Computed values

## glassy Ta0.55Hf0.27Zr0.1Nb0.08O2.315
r²SCAN+rVV10 results
remark: a learned potential made the glass
vibrational entropy at 300 K: 2.44 k_B per atom
zero-point energy: 70.5 meV/atom

## glassy Zn0.74Al0.18Sn0.08O1.17
r²SCAN+rVV10 results
remark: a learned potential made the glass
vibrational entropy at 300 K: 2.59 k_B per atom
zero-point energy: 65.2 meV/atom

## melt-quenched amorphous Mo0.72Ti0.16Ta0.12
r²SCAN results
remark: a learned potential made the glass; some cells are partly ordered
vibrational entropy at 300 K: 4.09 k_B per atom
zero-point energy: 30.6 meV/atom

## glassy aluminum silicon oxynitride (Si/(Al+Si) = 0.45, N/(N+O) = 0.06)
r²SCAN+rVV10 results
remark: a learned potential made the glass
vibrational entropy at 300 K: 1.64 k_B per atom
zero-point energy: 97.9 meV/atom

## glassy Si-N-H (35 at.% N and 25 at.% H, balance Si, 2.355 g/cm3)
r²SCAN+rVV10 results
remark: a learned potential made the glass
vibrational entropy at 300 K: 1.23 k_B per atom
zero-point energy: 133 meV/atom

## glassy Ge0.25Se0.46S0.29
r²SCAN+rVV10 results
remark: a learned potential made the glass
vibrational entropy at 300 K: 4.43 k_B per atom
zero-point energy: 33.9 meV/atom

## glassy Hf0.58Ta0.3Si0.12O2.15
r²SCAN+rVV10 results
remark: a learned potential made the glass
vibrational entropy at 300 K: 2.36 k_B per atom
zero-point energy: 73.4 meV/atom

## glassy silicon aluminum zirconium boron oxynitride (Al/(Si+Al+Zr+B) = 0.26, Zr/(Si+Al+Zr+B) = 0.11, B/(Si+Al+Zr+B) = 0.06, N/(N+O) = 0.45)
r²SCAN+rVV10 results
remark: a learned potential made the glass
vibrational entropy at 300 K: 1.52 k_B per atom
zero-point energy: 102 meV/atom

## amorphous Ge43Si19Te38
r²SCAN+rVV10 results
remark: a learned potential made the glass
vibrational entropy at 300 K: 4.64 k_B per atom
zero-point energy: 30.2 meV/atom

## glassy Si0.52B0.25Zr0.23O1.875
r²SCAN+rVV10 results
remark: a learned potential made the glass
vibrational entropy at 300 K: 1.84 k_B per atom
zero-point energy: 101 meV/atom

## glassy Ta0.65La0.35O2.15
r²SCAN+rVV10 results
remark: a learned potential made the glass
vibrational entropy at 300 K: 2.68 k_B per atom
zero-point energy: 65.9 meV/atom

## glassy silicon oxynitride (N/(N+O) = 0.75)
r²SCAN+rVV10 results
remark: a learned potential made the glass
vibrational entropy at 300 K: 1.26 k_B per atom
zero-point energy: 111 meV/atom

## amorphous Hf88Mg12 oxide
r²SCAN+rVV10 results
remark: a learned potential made the glass
vibrational entropy at 300 K: 2.42 k_B per atom
zero-point energy: 67.7 meV/atom

## glassy Ge0.19Te0.47S0.34
r²SCAN+rVV10 results
remark: a learned potential made the glass
vibrational entropy at 300 K: 4.90 k_B per atom
zero-point energy: 29.8 meV/atom

## glassy Al0.46La0.38Hf0.16O1.58
r²SCAN+rVV10 results
remark: a learned potential made the glass
vibrational entropy at 300 K: 2.37 k_B per atom
zero-point energy: 71.2 meV/atom

## glassy Si0.62Sr0.32Al0.06O1.65
r²SCAN+rVV10 results
remark: a learned potential made the glass
vibrational entropy at 300 K: 2.14 k_B per atom
zero-point energy: 89.3 meV/atom

## glassy Ge–Te–Se (50 at.% Ge, 25 at.% Te and 25 at.% Se)
r²SCAN+rVV10 results
remark: a learned potential made the glass
vibrational entropy at 300 K: 5.14 k_B per atom
zero-point energy: 23.6 meV/atom

## melt-quenched amorphous Ni–P (80 at.% Ni and 20 at.% P)
r²SCAN results
remark: a learned potential made the glass
vibrational entropy at 300 K: 3.44 k_B per atom
zero-point energy: 40.4 meV/atom

## glassy Zn0.62Ge0.3In0.08O1.34
r²SCAN+rVV10 results
remark: a learned potential made the glass
vibrational entropy at 300 K: 2.63 k_B per atom
zero-point energy: 65.9 meV/atom

## glassy Ta0.68Nb0.18Al0.14O2.36
r²SCAN+rVV10 results
remark: a learned potential made the glass
vibrational entropy at 300 K: 2.33 k_B per atom
zero-point energy: 73.9 meV/atom

## amorphous Mo80Si20
r²SCAN results
remark: a learned potential made the glass
vibrational entropy at 300 K: 3.63 k_B per atom
zero-point energy: 37.3 meV/atom

## glassy Zr0.55Ta0.31Nb0.07Ti0.07O2.19
r²SCAN+rVV10 results
remark: a learned potential made the glass
vibrational entropy at 300 K: 2.30 k_B per atom
zero-point energy: 70.4 meV/atom

## amorphous Si60B40 at 2.215 g/cm³
r²SCAN+rVV10 results
remark: a learned potential made the glass
vibrational entropy at 300 K: 1.92 k_B per atom
zero-point energy: 78.2 meV/atom

## glassy Sn0.07As0.25Se0.68
r²SCAN+rVV10 results
remark: a learned potential made the glass
vibrational entropy at 300 K: 5.15 k_B per atom
zero-point energy: 25.4 meV/atom